Calculations on tetragonal Ta4Mo4NiSe (P4/nmm) with r2SCAN+rVV10 yield a magnetic moment of 0.0 μB/atom.
Calculations on cubic FeZrS (F-43m) with r2SCAN meta-GGA yield an average volume per atom of 15 A^3/atom.
With r2SCAN meta-GGA, we obtain for tetragonal NdRhSi (P4/nmm) a calculated density of 7.55 g/cm^3, a formation energy with respect to competing phases of 12 meV atom⁻¹ and a density of states at the Fermi level of 0.49 per eV per atom.
Calculations on SnSi5C6 (Cm) with HSE06@PBE yield a calculated band gap of 2.8 eV.
With PBE+D2, we obtain for trigonal SiGe (P-3m1) an average volume per atom of 21 A^3/atom.
Calculations on a (001) surface slab of Pd (approximately 10 Å thick, with Cu on the outermost Pd sites) with DFT (PBE) yield an electronic DOS in a window of about ±0.2 eV centered on the Fermi energy of 1.157 states/eV per atom.
Calculations on tetragonal BiOI with r2SCANh yield a calculated band gap of 2.4 eV. Measurements on it find a band gap of 1.89 eV.
With r2SCAN meta-GGA, we obtain for rock-salt ScSe (Fm-3m) a magnetic moment of 0.0 μB/atom.
Calculations on rock-salt TiC ((001) plane strained biaxially by +2.4%) with r2SCAN meta-GGA yield a bulk resistivity at room temperature of 15 μΩ-cm. Experimentally, unstrained TiC (NaCl type, Fm-3m) has a resistivity of 52 μΩ cm (298 K).
Calculations on BaH2 (Fm-3m) with DFT (PBEsol) yield a calculated band gap of 1.0 eV.
Calculations on CoSbTe (Pmn21) with r2SCAN meta-GGA yield a calculated density of 8.16 g/cm^3, a formation energy with respect to competing phases of -21 meV atom⁻¹, an E_coh of 3.36 eV per atom and a density of states at the Fermi level of 0.23 per eV per atom. In the lab, CoSbTe (marcasite type, Pnnm) shows a density of 8.11 g/cm³ (298 K, X-ray density).
With r2SCAN, we obtain for TiC on 1.8 nm HfO2 and 0.7 nm SiO2, cap plane with 1 Sc, oxygen plane with 3 N, contact plane with 4 Hf a Vth of -0.104 V, a log₁₀(J_gate) of -2.17 A/cm², a channel carrier density ns of 12.9 10¹²/cm² and an EWF of 4.10 eV.